Task: estimate the r2SCAN with independent particles and G0W0's gap, at long wavelengths result for CdAlSbS in Pca21 (gap: G0W0, wavelength: 589, thickness: 30).
Answer: index of refraction n(λ → ∞) at the independent-particle level 2.71 and static birefringence Δn (IPA) 0.125

Q: What does r2SCAN with independent particles and HSE06's gap, at long wavelengths give for InO(OH) (indium oxyhydroxide) in Pmn21, No. 31 (gap: HSE06, wavelength: 589, thickness: 500)?
A: The index of refraction n(λ → ∞) at the independent-particle level is 1.88 and the static birefringence Δn (IPA) is 0.016.